Ca2Cu2Al (C2/c, monoclinic) by DFT (r2SCAN) -> distance to the convex hull 8 meV atom⁻¹, cohesive energy 3.34 eV/atom, N(E_F) 0.63 per eV per atom, γ_band 7.40 mJ/(mol K²), crystal density 3.69 g/cm3
Ta2MnRu5B2 (P4/mbm, tetragonal) by DFT (r2SCAN) -> distance to the convex hull 0.0 meV atom⁻¹, cohesive energy 6.81 eV/atom, N(E_F) 0.35 per eV per atom, γ_band 8.3 mJ/(mol K²), crystal density 12.32 g/cm3, ΔH_f (incl. SOC) -0.515 eV/atom